First-principles data

At the r²SCAN+rVV10 level, C6H12Cl4N2O2Sn (space group P-1, #2) shows an energy above the convex hull of 160 meV atom⁻¹, a cohesive energy of 4.17 eV atom⁻¹, a crystallographic density Dx of 2.08 g/cm³ and a ΔHf (incl. SOC) of -0.532 eV atom⁻¹.